- In1 Ru2 Y3 (space group No. 123): r2SCAN unit-cell volume (Z = 1) 131.4 Å³
- Hf4W (space group I4/m): HSE06 unit-cell volume 214.4 Å³, number of formula units Z 2, volume per atom 21.44 Å³
- As1 In3 P2 (space group No. 156): LDA unit-cell volume 154.0 Å³, number of formula units Z 1
- Mn3CoP (space group P4mm): r2SCAN unit-cell volume 86.30 Å³, number of atoms in the cell 5
- Si4 Ti3 Zr1 (space group No. 6): PBE unit-cell volume 125.5 Å³, number of formula units Z 1
- Fe1 Ni1 (space group No. 166): PBE unit-cell volume (hexagonal axes) 68.01 Å³, number of formula units Z 3
- orthorhombic dibarium silicate (space group No. 62): r2SCAN unit-cell volume 448.0 Å³, number of atoms in the cell 28
- Cl6 Ga1 Ta2 (space group No. 12): r²SCAN+rVV10 unit-cell volume 416.0 Å³, number of formula units Z 2
- Sn4S6TeSe (space group R3m): PET-OMAD-S (machine-learned potential) unit-cell volume (hexagonal axes) 878.3 Å³, number of formula units Z 3
- Ca7 O24 Sr1 Ti8 (space group No. 119): HSE06 unit-cell volume 896.0 Å³, number of formula units Z 2, volume per atom 11.20 Å³
- Ga6 In1 Sc5 (space group No. 71): r2SCAN unit-cell volume (Z = 2) 453.4 Å³
- Mn2 Se1 Te1 (space group No. 123): PBE (remark: not the ground state) unit-cell volume (4 atoms) 87.48 Å³
- In1 Nb2 Ti1 (space group No. 131): PET-OMat-S (machine-learned potential) unit-cell volume 150.0 Å³, number of formula units Z 2, volume per atom 18.75 Å³
- Ir3Se2Te4 (space group C2/m): N12 unit-cell volume 396.1 Å³, number of formula units Z 2
- hafnium germanate (space group No. 88): LDA unit-cell volume 240.3 Å³, number of atoms in the cell 24
- Al2 Ta1 Ti1 (space group No. 47): PBEsol unit-cell volume 64.17 Å³, number of atoms in the cell 4
- hafnium(IV) telluride (space group No. 164): rev-vdW-DF2 unit-cell volume 89.32 Å³, number of atoms in the cell 3
- VNb (space group Pm-3m): r2SCAN unit-cell volume (2 atoms) 31.44 Å³
- Li5Zn6Sc3S13 (space group P3m1): r2SCAN unit-cell volume (Z = 1) 494.9 Å³
- zirconium orthogermanate (space group No. 65): r2SCAN unit-cell volume 133.4 Å³, number of formula units Z 2
- F1 Gd1 O5 U2 (space group No. 164): r2SCAN unit-cell volume 247.3 Å³, number of formula units Z 2
- Hf1 S4 Ti1 (space group No. 4): PET-OMat-S (machine-learned potential) unit-cell volume 232.2 Å³, number of formula units Z 2, volume per atom 19.35 Å³
- Ga2PbBr6 (space group R3): rVV10 unit-cell volume (hexagonal axes) 895.9 Å³, number of atoms in the cell 27
- monoclinic gallium monotelluride (space group No. 12): MACE-MPA-0+D3(BJ) (machine-learned potential) unit-cell volume 702.3 Å³, number of atoms in the cell 24